Simulation summary

formula & space group & functional & electron mobility in the photodiode [cm² V⁻¹ s⁻¹] & photodiode hole mobility μh [cm² V⁻¹ s⁻¹] \\
\hline
AuLaO3 & Pbcm, no. 57 & AMSET (on r²SCAN's bands) & 3.3 & 3.3 \\
CaSb2Te4 & R-3m, no. 166 & AMSET (on HSE06's bands) & 264.3 & 96.6 \\